With r2SCAN+U, we obtain for MnAgF6 in P-1 a molar heat capacity at constant volume at 50 K of 36.0 J/(mol K), a molar heat capacity at constant volume at 100 K of 79.2 J/(mol K), a molar heat capacity at constant volume at 200 K of 136.0 J/(mol K), a molar heat capacity at constant volume at 298 K of 163.2 J/(mol K), a molar heat capacity at constant volume at 600 K of 188.8 J/(mol K) and a molar heat capacity at constant volume at 1000 K of 195.2 J/(mol K). With r2SCAN meta-GGA, we obtain for AlV2C MAX phase in P63/mmc a molar heat capacity at constant volume at 50 K of 4.0 J/(mol K), a molar heat capacity at constant volume at 100 K of 25.2 J/(mol K), a molar heat capacity at constant volume at 200 K of 58.8 J/(mol K), a molar heat capacity at constant volume at 298 K of 75.2 J/(mol K), a molar heat capacity at constant volume at 600 K of 92.0 J/(mol K) and a molar heat capacity at constant volume at 1000 K of 96.8 J/(mol K). With r2SCAN meta-GGA, we obtain for Sr2CuAs2O8 in C2/m a molar heat capacity at constant volume at 50 K of 57 J/(mol K), a molar heat capacity at constant volume at 100 K of 126 J/(mol K), a molar heat capacity at constant volume at 200 K of 204 J/(mol K), a molar heat capacity at constant volume at 298 K of 246 J/(mol K), a molar heat capacity at constant volume at 600 K of 296 J/(mol K) and a molar heat capacity at constant volume at 1000 K of 313 J/(mol K). With r2SCAN meta-GGA, we obtain for ordered Sc4.5Al1.5N in P-3m1 a molar heat capacity at constant volume at 50 K of 23.1 J/(mol K), a molar heat capacity at constant volume at 100 K of 79.8 J/(mol K), a molar heat capacity at constant volume at 200 K of 135.1 J/(mol K), a molar heat capacity at constant volume at 298 K of 154.0 J/(mol K), a molar heat capacity at constant volume at 600 K of 168.7 J/(mol K) and a molar heat capacity at constant volume at 1000 K of 172.2 J/(mol K). With r2SCAN+rVV10, we obtain for HoSI in Pmmn a molar heat capacity at constant volume at 50 K of 32.1 J/(mol K), a molar heat capacity at constant volume at 100 K of 52.5 J/(mol K), a molar heat capacity at constant volume at 200 K of 66.9 J/(mol K), a molar heat capacity at constant volume at 298 K of 71.1 J/(mol K), a molar heat capacity at constant volume at 600 K of 73.8 J/(mol K) and a molar heat capacity at constant volume at 1000 K of 74.4 J/(mol K). Calculations on Ba5Zn2(BO3)4F2 in C2/c with r2SCAN meta-GGA yield a molar heat capacity at constant volume at 50 K of 123 J/(mol K), a molar heat capacity at constant volume at 100 K of 255 J/(mol K), a molar heat capacity at constant volume at 200 K of 382 J/(mol K), a molar heat capacity at constant volume at 298 K of 450 J/(mol K), a molar heat capacity at constant volume at 600 K of 552 J/(mol K) and a molar heat capacity at constant volume at 1000 K of 592 J/(mol K). With r2SCAN+rVV10, we obtain for AuCN in P6mm a molar heat capacity at constant volume at 50 K of 19.8 J/(mol K), a molar heat capacity at constant volume at 100 K of 32.1 J/(mol K), a molar heat capacity at constant volume at 200 K of 48.0 J/(mol K), a molar heat capacity at constant volume at 298 K of 55.8 J/(mol K), a molar heat capacity at constant volume at 600 K of 64.5 J/(mol K) and a molar heat capacity at constant volume at 1000 K of 69.0 J/(mol K). Calculations on CuCaSeF in P4/nmm with r2SCAN meta-GGA yield a molar heat capacity at constant volume at 50 K of 29.6 J/(mol K), a molar heat capacity at constant volume at 100 K of 61.6 J/(mol K), a molar heat capacity at constant volume at 200 K of 86.0 J/(mol K), a molar heat capacity at constant volume at 298 K of 93.2 J/(mol K), a molar heat capacity at constant volume at 600 K of 98.0 J/(mol K) and a molar heat capacity at constant volume at 1000 K of 99.2 J/(mol K). With r2SCAN meta-GGA, we obtain for ZrLaSbO6 in P312 a molar heat capacity at constant volume at 50 K of 31.5 J/(mol K), a molar heat capacity at constant volume at 100 K of 73.8 J/(mol K), a molar heat capacity at constant volume at 200 K of 137.7 J/(mol K), a molar heat capacity at constant volume at 298 K of 172.8 J/(mol K), a molar heat capacity at constant volume at 600 K of 208.8 J/(mol K) and a molar heat capacity at constant volume at 1000 K of 218.7 J/(mol K). With r2SCAN meta-GGA, we obtain for orthorhombic TiLa2O5 a molar heat capacity at constant volume at 50 K of 28.8 J/(mol K), a molar heat capacity at constant volume at 100 K of 72.8 J/(mol K), a molar heat capacity at constant volume at 200 K of 132.0 J/(mol K), a molar heat capacity at constant volume at 298 K of 160.0 J/(mol K), a molar heat capacity at constant volume at 600 K of 187.2 J/(mol K) and a molar heat capacity at constant volume at 1000 K of 195.2 J/(mol K). With r2SCAN+rVV10, we obtain for ordered Mg0.5Hg0.5Te in Pmn21 a molar heat capacity at constant volume at 50 K of 24.8 J/(mol K), a molar heat capacity at constant volume at 100 K of 37.6 J/(mol K), a molar heat capacity at constant volume at 200 K of 45.8 J/(mol K), a molar heat capacity at constant volume at 298 K of 47.8 J/(mol K), a molar heat capacity at constant volume at 600 K of 49.4 J/(mol K) and a molar heat capacity at constant volume at 1000 K of 49.8 J/(mol K). Calculations on La2SiO5 in P21/c with r2SCAN meta-GGA yield a molar heat capacity at constant volume at 50 K of 28.8 J/(mol K), a molar heat capacity at constant volume at 100 K of 70.4 J/(mol K), a molar heat capacity at constant volume at 200 K of 121.6 J/(mol K), a molar heat capacity at constant volume at 298 K of 149.6 J/(mol K), a molar heat capacity at constant volume at 600 K of 182.4 J/(mol K) and a molar heat capacity at constant volume at 1000 K of 192.8 J/(mol K). With r2SCAN+rVV10, we obtain for ZrSeS2 in P21/m a molar heat capacity at constant volume at 50 K of 21.2 J/(mol K), a molar heat capacity at constant volume at 100 K of 53.6 J/(mol K), a molar heat capacity at constant volume at 200 K of 81.2 J/(mol K), a molar heat capacity at constant volume at 298 K of 90.0 J/(mol K), a molar heat capacity at constant volume at 600 K of 97.2 J/(mol K) and a molar heat capacity at constant volume at 1000 K of 98.8 J/(mol K). With r2SCAN+U, we obtain for NbMnBa2O6 in C2/c a molar heat capacity at constant volume at 50 K of 35 J/(mol K), a molar heat capacity at constant volume at 100 K of 94 J/(mol K), a molar heat capacity at constant volume at 200 K of 169 J/(mol K), a molar heat capacity at constant volume at 298 K of 204 J/(mol K), a molar heat capacity at constant volume at 600 K of 236 J/(mol K) and a molar heat capacity at constant volume at 1000 K of 244 J/(mol K). With r2SCAN+rVV10, we obtain for BaHI in P4/nmm a molar heat capacity at constant volume at 50 K of 33.3 J/(mol K), a molar heat capacity at constant volume at 100 K of 44.7 J/(mol K), a molar heat capacity at constant volume at 200 K of 51.9 J/(mol K), a molar heat capacity at constant volume at 298 K of 58.5 J/(mol K), a molar heat capacity at constant volume at 600 K of 69.0 J/(mol K) and a molar heat capacity at constant volume at 1000 K of 72.6 J/(mol K). Calculations on Sn12SrNa10 in I-43m with r2SCAN meta-GGA yield a molar heat capacity at constant volume at 50 K of 290 J/(mol K), a molar heat capacity at constant volume at 100 K of 467 J/(mol K), a molar heat capacity at constant volume at 200 K of 543 J/(mol K), a molar heat capacity at constant volume at 298 K of 559 J/(mol K), a molar heat capacity at constant volume at 600 K of 570 J/(mol K) and a molar heat capacity at constant volume at 1000 K of 573 J/(mol K). With r2SCAN+rVV10, we obtain for CuAu-ordered GaSb0.5As0.5 a molar heat capacity at constant volume at 50 K of 15.8 J/(mol K), a molar heat capacity at constant volume at 100 K of 31.8 J/(mol K), a molar heat capacity at constant volume at 200 K of 43.8 J/(mol K), a molar heat capacity at constant volume at 298 K of 47.0 J/(mol K), a molar heat capacity at constant volume at 600 K of 49.2 J/(mol K) and a molar heat capacity at constant volume at 1000 K of 49.6 J/(mol K). With r2SCAN meta-GGA, we obtain for NaTlF4 in P3121 a molar heat capacity at constant volume at 50 K of 31.2 J/(mol K), a molar heat capacity at constant volume at 100 K of 73.8 J/(mol K), a molar heat capacity at constant volume at 200 K of 117.6 J/(mol K), a molar heat capacity at constant volume at 298 K of 133.2 J/(mol K), a molar heat capacity at constant volume at 600 K of 145.2 J/(mol K) and a molar heat capacity at constant volume at 1000 K of 148.2 J/(mol K). Calculations on TiScLa2O6 in P21/c with r2SCAN+U yield a molar heat capacity at constant volume at 50 K of 33 J/(mol K), a molar heat capacity at constant volume at 100 K of 87 J/(mol K), a molar heat capacity at constant volume at 200 K of 167 J/(mol K), a molar heat capacity at constant volume at 298 K of 203 J/(mol K), a molar heat capacity at constant volume at 600 K of 236 J/(mol K) and a molar heat capacity at constant volume at 1000 K of 244 J/(mol K). With r2SCAN meta-GGA, we obtain for CrAl2GaS6 in C2/c a molar heat capacity at constant volume at 50 K of 39 J/(mol K), a molar heat capacity at constant volume at 100 K of 106 J/(mol K), a molar heat capacity at constant volume at 200 K of 185 J/(mol K), a molar heat capacity at constant volume at 298 K of 215 J/(mol K), a molar heat capacity at constant volume at 600 K of 240 J/(mol K) and a molar heat capacity at constant volume at 1000 K of 246 J/(mol K). With r2SCAN meta-GGA, we obtain for VPdCaO5 in P-1 a molar heat capacity at constant volume at 50 K of 24.0 J/(mol K), a molar heat capacity at constant volume at 100 K of 68.8 J/(mol K), a molar heat capacity at constant volume at 200 K of 123.2 J/(mol K), a molar heat capacity at constant volume at 298 K of 151.2 J/(mol K), a molar heat capacity at constant volume at 600 K of 183.2 J/(mol K) and a molar heat capacity at constant volume at 1000 K of 193.6 J/(mol K). With r2SCAN meta-GGA, we obtain for Ta3Si in P42/n a molar heat capacity at constant volume at 50 K of 27.6 J/(mol K), a molar heat capacity at constant volume at 100 K of 58.8 J/(mol K), a molar heat capacity at constant volume at 200 K of 82.4 J/(mol K), a molar heat capacity at constant volume at 298 K of 90.8 J/(mol K), a molar heat capacity at constant volume at 600 K of 97.2 J/(mol K) and a molar heat capacity at constant volume at 1000 K of 98.8 J/(mol K). Calculations on Fe2GeO4 in I41/a with r2SCAN+U yield a molar heat capacity at constant volume at 50 K of 14.0 J/(mol K), a molar heat capacity at constant volume at 100 K of 51.8 J/(mol K), a molar heat capacity at constant volume at 200 K of 106.4 J/(mol K), a molar heat capacity at constant volume at 298 K of 134.4 J/(mol K), a molar heat capacity at constant volume at 600 K of 162.4 J/(mol K) and a molar heat capacity at constant volume at 1000 K of 170.1 J/(mol K). Calculations on Er2OS2 in P21/c with r2SCAN meta-GGA yield a molar heat capacity at constant volume at 50 K of 28.0 J/(mol K), a molar heat capacity at constant volume at 100 K of 62.5 J/(mol K), a molar heat capacity at constant volume at 200 K of 97.0 J/(mol K), a molar heat capacity at constant volume at 298 K of 110.0 J/(mol K), a molar heat capacity at constant volume at 600 K of 120.5 J/(mol K) and a molar heat capacity at constant volume at 1000 K of 123.0 J/(mol K). With r2SCAN+U, we obtain for PdFe2O5 in C2/c a molar heat capacity at constant volume at 50 K of 14.4 J/(mol K), a molar heat capacity at constant volume at 100 K of 52.0 J/(mol K), a molar heat capacity at constant volume at 200 K of 114.4 J/(mol K), a molar heat capacity at constant volume at 298 K of 148.8 J/(mol K), a molar heat capacity at constant volume at 600 K of 184.0 J/(mol K) and a molar heat capacity at constant volume at 1000 K of 193.6 J/(mol K). With r2SCAN meta-GGA, we obtain for InMg3 in P63/mmc a molar heat capacity at constant volume at 50 K of 31.2 J/(mol K), a molar heat capacity at constant volume at 100 K of 66.0 J/(mol K), a molar heat capacity at constant volume at 200 K of 88.8 J/(mol K), a molar heat capacity at constant volume at 298 K of 94.4 J/(mol K), a molar heat capacity at constant volume at 600 K of 98.4 J/(mol K) and a molar heat capacity at constant volume at 1000 K of 99.2 J/(mol K). Calculations on BaBeF4 in Pnma with r2SCAN meta-GGA yield a molar heat capacity at constant volume at 50 K of 32.4 J/(mol K), a molar heat capacity at constant volume at 100 K of 65.4 J/(mol K), a molar heat capacity at constant volume at 200 K of 99.6 J/(mol K), a molar heat capacity at constant volume at 298 K of 117.6 J/(mol K), a molar heat capacity at constant volume at 600 K of 138.6 J/(mol K) and a molar heat capacity at constant volume at 1000 K of 145.2 J/(mol K). Calculations on Sc5As4Te in Immm with r2SCAN meta-GGA yield a molar heat capacity at constant volume at 50 K of 58 J/(mol K), a molar heat capacity at constant volume at 100 K of 151 J/(mol K), a molar heat capacity at constant volume at 200 K of 217 J/(mol K), a molar heat capacity at constant volume at 298 K of 234 J/(mol K), a molar heat capacity at constant volume at 600 K of 245 J/(mol K) and a molar heat capacity at constant volume at 1000 K of 248 J/(mol K). With r2SCAN meta-GGA, we obtain for NiFe15 in Pm-3m a molar heat capacity at constant volume at 50 K of 46 J/(mol K), a molar heat capacity at constant volume at 100 K of 186 J/(mol K), a molar heat capacity at constant volume at 200 K of 322 J/(mol K), a molar heat capacity at constant volume at 298 K of 362 J/(mol K), a molar heat capacity at constant volume at 600 K of 389 J/(mol K) and a molar heat capacity at constant volume at 1000 K of 395 J/(mol K). Calculations on CrCaBaF7 in P2/c with r2SCAN+U yield a molar heat capacity at constant volume at 50 K of 45 J/(mol K), a molar heat capacity at constant volume at 100 K of 108 J/(mol K), a molar heat capacity at constant volume at 200 K of 181 J/(mol K), a molar heat capacity at constant volume at 298 K of 212 J/(mol K), a molar heat capacity at constant volume at 600 K of 239 J/(mol K) and a molar heat capacity at constant volume at 1000 K of 245 J/(mol K). Calculations on RbC4N5 in P21/c with r2SCAN meta-GGA yield a molar heat capacity at constant volume at 50 K of 55 J/(mol K), a molar heat capacity at constant volume at 100 K of 87 J/(mol K), a molar heat capacity at constant volume at 200 K of 119 J/(mol K), a molar heat capacity at constant volume at 298 K of 145 J/(mol K), a molar heat capacity at constant volume at 600 K of 194 J/(mol K) and a molar heat capacity at constant volume at 1000 K of 222 J/(mol K). With r2SCAN+rVV10, we obtain for CaSb2F12 in P-1 a molar heat capacity at constant volume at 50 K of 81 J/(mol K), a molar heat capacity at constant volume at 100 K of 159 J/(mol K), a molar heat capacity at constant volume at 200 K of 253 J/(mol K), a molar heat capacity at constant volume at 298 K of 302 J/(mol K), a molar heat capacity at constant volume at 600 K of 351 J/(mol K) and a molar heat capacity at constant volume at 1000 K of 366 J/(mol K).